First-principles data

Formula & Space group & Case & Functional & Remark & Result \\
\hline
ZrNiGeAs & P4/nmm, tetragonal & - & TASK & doubtful: the run may have ended in a false, metastable or unconverged electronic or spin state & net magnetic moment 0.08 μB per atom \\
VTi$_{5}$C$_{5}$ & C2/m, monoclinic & - & r²SCAN & - & calculated band gap 0.00 eV \\
BaCuS$_{2}$O$_{8}$ & P$\bar{1}$, triclinic & - & r²SCAN & - & distance to the next valence band of its spin 0.51 eV \\
Sn$_{4}$CuIr & I4$_{1}$/amd, tetragonal & - & r²SCAN & - & formation energy -0.10 eV per atom \\
IrLaCN & P4/nmm, tetragonal & - & r²SCAN & - & permittivity at 633 nm (ε1) 8.5; permittivity at 633 nm (ε2) 4.6 \\
AgKCs$_{2}$F$_{6}$ & Fm$\bar{3}$m, cubic & - & HSE06 & doubtful: the cells may be in different spin or electronic states, so their differences needn't come from the stated change; without LO-TO splitting & highest zone-center phonon frequency 476 cm⁻¹ \\
monoclinic hafnium(IV) oxide & P2$_{1}$/c, monoclinic & C–S defect pair (CO–SO) & PBE0 & a level of C_O–S_O may be missing & transition level above valence band (+2/+1) 3.02 eV; transition level above valence band (+1/0) 3.43 eV; transition level above valence band (0/-2) 4.22 eV \\
Ir$_{0.5}$Ti$_{0.5}$O$_{2}$ & P4$_{2}$/mnm, tetragonal & disordered solid solution & r²SCAN & - & volume 10.6 Å³ per atom \\
AlCoLi$_{4}$O$_{6}$ & C2, monoclinic & - & r²SCAN+U & - & volume 8.1 Å³ per atom \\
ZnCo$_{4}$Hf$_{3}$ & R$\bar{3}$m, rhombohedral & - & r²SCAN & - & resistivity times mean free path along worst axis 19.1 ×10⁻¹⁶ Ω m²; spin polarisation of current 77 % \\
PtLa$_{4}$PS$_{2}$ & P2/m, monoclinic & - & r²SCAN+rVV10 & - & elastic constant (C11) 107 GPa; elastic constant (C12) 58.4 GPa; elastic constant (C13) 61.3 GPa; elastic constant (C22) 122 GPa; elastic constant (C23) 62.1 GPa; elastic constant (C33) 118 GPa \\
FrSrSb & P4/nmm & - & r²SCAN + spin-orbit coupling & - & valence spin splitting 0.00 meV; valence spin splitting coefficient α 0.00 eV Å; conduction spin splitting 0.00 meV; conduction spin splitting coefficient α 0.00 eV Å \\
MoWSiGe$_{3}$ & Cm, monoclinic & - & PET-OMAD-S (machine-learned potential) & - & volume 14.5 Å³ per atom \\
Al$_{2}$KBr$_{7}$ & P2$_{1}$/c, monoclinic & - & r²SCAN+rVV10 shifted to the HSE06 gap & - & refractive index at long wavelengths 1.73; electronic permittivity 3.00; refractive index at 589 nm 1.76; birefringence at long wavelengths 0.007; birefringence at 589 nm 0.007; Abbe number 36 \\
Al$_{4}$Tc & Cm, monoclinic & - & r²SCAN & - & elastic constant (C46) 2.3 GPa \\
Pt$_{2}$BaAs$_{2}$ & C2/m, monoclinic & - & HSE06 & - & calculated band gap 0.00 eV \\